{"formula": "TlCl", "sg": "Cmmm", "xc": "r²SCAN+rVV10", "net magnetisation [μB per formula unit]": 0.00}
{"formula": "Zr3Ir", "sg": "P4/mmm", "xc": "r2SCAN", "net moment per formula unit [μB]": 0.00}